DFT results

According to G₀W₀@r2SCAN, before the exciton, AlB2O6Y (R-3) has a calculated band gap by G0W0, before the exciton of 8.81 eV.
At the G₀W₀@r2SCAN, before the exciton level, B6Ba2MgO12 (R-3m) shows a calculated band gap by G0W0, before the exciton of 8.52 eV.
At the G₀W₀@r2SCAN, before the exciton level, lithium metaphosphate (Cc) shows a calculated band gap by G0W0, before the exciton of 9.81 eV.
At the G₀W₀@r2SCAN, before the exciton level, AgBa2LiO4 (I4/mmm) shows a calculated band gap by G0W0, before the exciton of 2.72 eV.
At the G₀W₀@r2SCAN, before the exciton level, BaBeO4Si (P63) shows a calculated band gap by G0W0, before the exciton of 7.56 eV.